Calculated properties

With r2SCAN shifted to the HSE06 gap, we obtain for In₇GeIrO₈ [F4̄3m, no. 216] a refractive index in the long-wavelength limit of 2.51, a high-frequency dielectric constant of 6.32, a refractive index at 589 nm of 2.68, a photon energy hν at the 1 per micron onset of direct absorption of 1.46 eV, a calculated absorption edge offset above E_g of 0.07 eV and a photon energy hν at the 10 per micron onset of direct absorption of 2.74 eV.

With r2SCAN shifted to the HSE06 gap, we obtain for Sr₂Cu₂TeSeF₂ [P4mm, no. 99] a refractive index in the long-wavelength limit of 2.40, a high-frequency dielectric constant of 5.76, a refractive index at 589 nm of 2.59, a Δn(λ → ∞) of 0.134, an optical birefringence at 589 nm of 0.217 and a photon energy hν at the 1 per micron onset of direct absorption of 2.37 eV.

With r2SCAN shifted to the HSE06 gap, we obtain for RbPbPO₄ [P2₁/m, no. 11] a refractive index in the long-wavelength limit of 1.74, a high-frequency dielectric constant of 3.02, a refractive index at 589 nm of 1.77, a Δn(λ → ∞) of 0.041, an optical birefringence at 589 nm of 0.047 and an Abbe coefficient of 35.

With r2SCAN+rVV10 shifted to the HSE06 gap, we obtain for BaAu₂S₂ [I4₁/amd, no. 141] a refractive index in the long-wavelength limit of 2.45, a high-frequency dielectric constant of 6.00, a refractive index at 589 nm of 2.62, a Δn(λ → ∞) of 0.067, an optical birefringence at 589 nm of 0.093 and a photon energy hν at the 1 per micron onset of direct absorption of 2.54 eV.

Calculations on Cs₂HfTe₃ [Cmcm, no. 63] with r2SCAN+rVV10 shifted to the HSE06 gap yield a refractive index in the long-wavelength limit of 2.42, a high-frequency dielectric constant of 5.87, a refractive index at 589 nm of 2.41, a Δn(λ → ∞) of 0.399, an optical birefringence at 589 nm of 0.334 and a photon energy hν at the 1 per micron onset of direct absorption of 1.59 eV.

With r2SCAN shifted to the HSE06 gap, we obtain for SrTcO₃ [Imma, no. 74] a refractive index in the long-wavelength limit of 2.50, a high-frequency dielectric constant of 6.27, a refractive index at 589 nm of 2.73, a Δn(λ → ∞) of 0.017, an optical birefringence at 589 nm of 0.018 and a photon energy hν at the 1 per micron onset of direct absorption of 2.95 eV.

With r2SCAN shifted to the HSE06 gap + SOC, we obtain for RbAtF₂ [R3̄m, no. 166] a refractive index in the long-wavelength limit of 1.63, a high-frequency dielectric constant of 2.64, a refractive index at 589 nm of 1.67, a Δn(λ → ∞) of 0.117, an optical birefringence at 589 nm of 0.106 and a photon energy hν at the 1 per micron onset of direct absorption of 2.94 eV.

With r2SCAN+rVV10 shifted to the HSE06 gap, we obtain for CsRbTlCl₃ [P2₁/m, no. 11] a refractive index in the long-wavelength limit of 1.73, a high-frequency dielectric constant of 2.99, a refractive index at 589 nm of 1.76, a Δn(λ → ∞) of 0.027, an optical birefringence at 589 nm of 0.029 and an Abbe coefficient of 27.